dolomite-type BaTi(BO3)2 [R-3] by HSE06 hybrid DFT → magnetic moment 0.00 μB/formula unit
ZnCoSrGe2 [I-4m2] by r2SCAN meta-GGA → magnetic moment 0.00 μB/formula unit